Simulation summary

Formula  Space group  Method  CIE 1976 lightness  CIELAB a*  CIELAB b*  CIELAB chroma C*
SrAg2Al  R-3m  DFT (r2SCAN)  81  7  2  7